formula; symmetry; case; method; remark; result
Sc8Ni2Rh; C2/m; -; r2SCAN meta-GGA; -; "average QTAIM charge of Sc 1.23 e; average QTAIM charge of Ni -3.11 e; average QTAIM charge of Rh -3.66 e"
rutile TiO2; -; C in an interstitial position; HSE06 hybrid DFT; -; free-to-bound emission linewidth at 300 K (hole capture in charge state +3) 0.72 eV
C14 CrBe2; -; -; r2SCAN meta-GGA; -; "F_vib(50 K) 83 meV atom⁻¹; F_vib(100 K) 82 meV atom⁻¹; F_vib(200 K) 78 meV atom⁻¹; F_vib(298 K) 68 meV atom⁻¹; F_vib(600 K) 4 meV atom⁻¹; F_vib(1000 K) -134 meV atom⁻¹"
Rb2PuO2Br4; C2/m; -; r2SCAN+rVV10; -; "N_v at 300 K 4.8e+19 cm^-3; separation of the two highest valence bands in the VBM spin channel 0.24 eV; energy distance to the opposite-spin VBM 0.33 eV"
LiGdPo2; R-3m; -; r2SCAN+rVV10; -; "energy above the convex hull 0.0 meV atom⁻¹; cohesive energy E_c 3.92 eV/atom; ρ_calc 7.80 g/cm3; formation energy per atom including spin-orbit coupling -1.121 eV/atom"
SrYGa4; I-4m2; -; r2SCAN meta-GGA; -; resistivity–mean free path product along the worst axis 23.6 ×10⁻¹⁶ Ω m²
Hf3InN4; Pm-3m; -; DFT (PBEsol); -; formation enthalpy -1.2 eV/atom
Cu2ZnSiSe2S2; Fmm2; -; r2SCAN + spin-orbit coupling; -; intrinsic carrier conc. (T = 900 K) 3.3e+16 cm^-3
In14GaBi; P4/mmm; -; r2SCAN meta-GGA; -; resistivity–mean free path product along the worst axis 11.5 ×10⁻¹⁶ Ω m²
CsLaSeS; R3m; -; r2SCAN+rVV10; -; "first-neighbor distance r(La–S) 2.92 Å; first-neighbor distance r(La–Se) 3.02 Å; first-neighbor distance r(Cs–S) 3.56 Å"
Cu2FeBr6; C2/c; -; r2SCAN+U+rVV10; -; "copper 3d density of states at the Fermi energy per eV per copper atom 0.58; iron 3d density of states at the Fermi energy per eV per iron atom 0.004; bromine 4p density of states at the Fermi energy per eV per bromine atom 0.20"
Cr3Mn; P4/mmm; -; r2SCAN meta-GGA; metallic, and in good metals electrons carry most of the heat; "bulk/shear modulus ratio 0.64; longitudinal acoustic velocity 5.40 km/s; transverse wave speed c_T 3.85 km/s; v_m 4.17 km/s; characteristic Debye temperature Θ 521 K; minimum lattice thermal conductivity κ_min 1.3 W/(m·K)"
TiNiP; Pnma; (210) surface plane, P-terminated, with Ti beneath; r2SCAN meta-GGA; -; direction-averaged surface stress (tensile positive) 3.0 N/m
AlSnSbO6; P-31c; -; r2SCAN meta-GGA; -; energy separation between the two highest valence bands 0.00 eV
AlTi4Si2N8; R-3m; -; r2SCAN meta-GGA; -; net magnetic moment μ 0.0 Bohr magnetons per atom
Co4PdPt5Ni2; P1; -; EAM (force field); -; bulk modulus 218 GPa
Cs8PbMg3(SeO4)8·24H2O; P-1; -; HSE06 hybrid DFT; -; bandgap calculated with spin–orbit coupling (SOC) 5.50 eV
Cu2SiTe3; Cc; -; PBE0-1/3; -; "calculated widest band gap in the vicinity of the Fermi level 1.914 eV; calculated E_LUMO − E_HOMO 1.914 eV"
CaZn2(AsO4)2; P-1; -; r2SCAN meta-GGA; -; formation enthalpy -1.9 eV/atom
FeW(PO4)2; P21/m; -; r2SCAN+U; -; "Fe-site μ_spin magnitude (incl. SOC) 3.37 Bohr magnetons; W-site μ_spin magnitude (incl. SOC) 0.94 Bohr magnetons"
MgRuCuGa; Pmmm; -; r2SCAN meta-GGA; -; "V_zz at the Mg nucleus 1.63 ×10²¹ V/m²; Mg quadrupolar asymmetry parameter η_Q 0.16; Mg quadrupolar coupling magnitude 7.83 MHz; highest Mg NQR frequency 2.34 MHz; V_zz at the Ru nucleus -1.45 ×10²¹ V/m²; Ru quadrupolar asymmetry parameter η_Q 0.80"
HfO2 covered by largely disordered RhTi; -; -; r2SCAN with HSE06 band edges; "a learned potential made the glass; doubtful"; p-type Schottky barrier height 4.053 eV
epsilon-VO(PO4); Cc; -; r2SCAN shifted to the HSE06 gap; -; "direct absorption edge (α = 1 μm⁻¹) 3.43 eV; calculated absorption edge offset above E_g 0.12 eV; direct absorption edge (α = 10 μm⁻¹) 3.71 eV; direct absorption coefficient at 589 nm 0.00 per μm; ideal solar cell efficiency η (thickness L = 0.5 μm, direct absorption) 1.6 %"
LaTc2C2; Fddd; -; r2SCAN meta-GGA; -; "free-carrier plasma energy without interband screening 2.63 eV; lowest of the three principal unscreened plasma energies 2.19 eV; energy of the lowest-lying plasmon 14.65 eV; absorptance averaged over the solar spectrum in the opaque limit 48 %; VLT (10 nm film) 28 %; width of the hyperbolic region 0.00 eV"